DFT results

formula; symmetry; method; result
Sr3Ga2P4; C2/c; first-order quasi-harmonic phonons in HSE06 (with r2SCAN's k-mesh correction); "HSE06 volume at room temperature including vibrational effects 25.26 Å³ per atom; fraction of the positive contribution to thermal expansion canceled by modes with negative Grüneisen parameters at room temperature (HSE06) 0.00 %"
chalcopyrite MgSiAs2; -; first-order quasi-harmonic phonons in HSE06 (with r2SCAN's k-mesh correction); "HSE06 volume at room temperature including vibrational effects 23.55 Å³ per atom; fraction of the positive contribution to thermal expansion canceled by modes with negative Grüneisen parameters at room temperature (HSE06) 28 %; HSE06 a-axis CTE at room temperature 8.8 ×10⁻⁶ K⁻¹; thermal expansion coefficient along the b axis at room temperature (HSE06) 8.8 ×10⁻⁶ K⁻¹; axial TEC (1/c)(dc/dT) at room temperature from HSE06 -4.2 ×10⁻⁶ K⁻¹; lowest principal CTE at room temperature (HSE06) -4.2 ×10⁻⁶ K⁻¹"